Simulation summary

[r2SCAN meta-GGA] Rb3KZn2Sn2 (Pm): mean Rb Bader volume = 33.6 Å³, mean K Bader volume = 27.0 Å³, mean Zn Bader volume = 33.6 Å³, mean Sn Bader volume = 56.6 Å³
[r2SCAN meta-GGA] YSc4Mg2 (Cmmm): mean Y Bader volume = 28.2 Å³, mean Sc Bader volume = 23.1 Å³, mean Mg Bader volume = 27.3 Å³
[r2SCAN meta-GGA] TcBe8Al3 (P3m1): mean Tc Bader volume = 30.6 Å³, mean Be Bader volume = 5.8 Å³, mean Al Bader volume = 9.4 Å³
[r2SCAN meta-GGA] NbVRh2 (P4/mmm): mean Nb Bader volume = 13.9 Å³, mean V Bader volume = 9.4 Å³, mean Rh Bader volume = 17.5 Å³
[r2SCAN meta-GGA] Ca3NiIn3Si2 (P-62m): mean Ca Bader volume = 14.0 Å³, mean Ni Bader volume = 20.2 Å³, mean In Bader volume = 25.1 Å³, mean Si Bader volume = 30.1 Å³
[r2SCAN meta-GGA] Ti5Zn2Ga5 (C2/m): mean Ti Bader volume = 12.0 Å³, mean Zn Bader volume = 15.3 Å³, mean Ga Bader volume = 19.2 Å³
[r2SCAN meta-GGA] SrLaAl (Cmcm): mean Sr Bader volume = 44.0 Å³, mean La Bader volume = 38.0 Å³, mean Al Bader volume = 34.6 Å³
[r2SCAN meta-GGA] CaBiAlO4 (Cmcm): mean Ca Bader volume = 11.9 Å³, mean Bi Bader volume = 19.8 Å³, mean Al Bader volume = 3.5 Å³, mean O Bader volume = 16.0 Å³
[r2SCAN+U] Tl2PbCu(NO2)6 (Fmmm): mean Tl Bader volume = 28.9 Å³, mean Pb Bader volume = 20.2 Å³, mean Cu Bader volume = 9.9 Å³, mean N Bader volume = 8.2 Å³, mean O Bader volume = 14.2 Å³
[r2SCAN+rVV10] Gd2Sc2BI5 (C2/m): mean Gd Bader volume = 19.0 Å³, mean Sc Bader volume = 12.9 Å³, mean B Bader volume = 24.4 Å³, mean I Bader volume = 44.3 Å³
[r2SCAN meta-GGA] NbCo2Rh (P4/mmm): mean Nb Bader volume = 12.2 Å³, mean Co Bader volume = 11.9 Å³, mean Rh Bader volume = 16.1 Å³
[r2SCAN meta-GGA] YRh2Si2 (I4/mmm): mean Y Bader volume = 14.6 Å³, mean Rh Bader volume = 19.0 Å³, mean Si Bader volume = 14.3 Å³